At the r2SCAN with independent particles and HSE06's gap, where absorption reaches 1 per μm level, Al5Nb3O12 (P-3c1) (gap: HSE06, wavelength: 589, thickness: 500) (remark: by direct transitions alone, 0.10 eV above the indirect gap) shows a photon energy at which absorption reaches 1 per μm of 2.66 eV.
At the r2SCAN with independent particles and HSE06's gap, where absorption reaches 1 per μm level, monoclinic O2Zr (P21/c) (gap: HSE06, wavelength: 589, thickness: 500) (remark: by direct transitions alone, 0.06 eV above the indirect gap) shows a photon energy at which absorption reaches 1 per μm of 5.27 eV.
According to r2SCAN with independent particles and G0W0's gap, where absorption reaches 1 per μm, Cd3O4Sr (Cmmm) (gap: G0W0, wavelength: 589, thickness: 500) (remark: 0.81 eV above the gap) has a photon energy at which absorption reaches 1 per μm of 2.32 eV.
At the r2SCAN with independent particles and HSE06's gap, where absorption reaches 1 per μm level, Cu4Lu2O5 (P21/m) (remark: 0.75 eV above the gap) shows a photon energy at which absorption reaches 1 per μm of 2.80 eV.
At the r2SCAN+U with independent particles and r2SCAN+U's gap, where absorption reaches 1 per μm level, ClCrLaO4 (P21/c) shows a photon energy at which absorption reaches 1 per μm of 2.80 eV.
According to r2SCAN with independent particles and HSE06's gap, where absorption reaches 1 per μm, CdNb2O8Tl4 (C2/m) (remark: 0.41 eV above the gap) has a photon energy at which absorption reaches 1 per μm of 3.60 eV.
According to r2SCAN with independent particles and HSE06's gap, where absorption reaches 1 per μm, BaF5Ru (P212121) (gap: HSE06, wavelength: 589, thickness: 500) (remark: by direct transitions alone, 0.09 eV above the indirect gap) has a photon energy at which absorption reaches 1 per μm of 2.71 eV.
At the an independent-particle absorption spectrum (r2SCAN+rVV10, shifted to HSE06's gap) level, Ga8Sn3Te17 (P4) (remark: by direct transitions alone, 0.28 eV above the indirect gap) shows a photon energy at which absorption reaches 1 per μm of 1.35 eV.